Simulation summary

Crystal & Symmetry & Theory & Result \\
\hline
HfTaC2 & P4/mmm & LAK & volume of the conventional unit cell 47.67 Å³; number of formula units Z 1; volume per atom 11.92 Å³ \\
dilithium peroxide & #187 & r²SCAN & volume of the conventional unit cell (4 atoms) 32.45 Å³ \\
NaNiF3 & R3c & r2SCAN+U & volume of the conventional unit cell (hexagonal axes) 348.0 Å³; number of atoms in the cell 30 \\
TaNbN$_{2}$ & #44 & MACE-MPA-0+D3(BJ) (machine-learned potential) & volume of the conventional unit cell (8 atoms) 85.87 Å³ \\
Mg$_{4}$Al$_{6}$O$_{12}$S & #217 & GGA-PBE & volume of the conventional unit cell (Z = 2) 640.4 Å³; volume per atom 13.92 Å³ \\
orthorhombic MnP & Pnma & GGA-PBE & volume of the conventional unit cell 96.50 Å³; number of atoms in the cell 8 \\
RuCoNi$_{2}$Al$_{4}$ & #166 & GGA-PBE & volume of the conventional unit cell (hexagonal axes) 297.9 Å³; number of atoms in the cell 24; volume per atom 12.41 Å³ \\
Ga$_{3}$N$_{2}$As & #44 & GGA-PBEsol & volume of the conventional unit cell 173.2 Å³; number of formula units Z 2; volume per atom 14.44 Å³ \\